{"formula": "Pb6B10O21", "sg": "No. 2", "case": "native lead interstitial", "xc": "r2SCAN with HSE06 band edges", "(+2/+1) defect level above the top of the valence band [eV]": 2.39, "(+2/+1) defect level below the bottom of the conduction band [eV]": 1.97, "(+1/0) defect level above the top of the valence band [eV]": 2.47, "(+1/0) defect level below the bottom of the conduction band [eV]": 1.89, "(0/-1) defect level above the top of the valence band [eV]": 3.01, "(0/-1) defect level below the bottom of the conduction band [eV]": 1.35}
{"formula": "Hg2PBrCl", "sg": "No. 12", "case": "hydrogen in an interstitial position", "xc": "r2SCAN+rVV10 with HSE06 band edges", "(+1/-1) defect level above the top of the valence band [eV]": 1.75, "(+1/-1) defect level below the bottom of the conduction band [eV]": 0.39}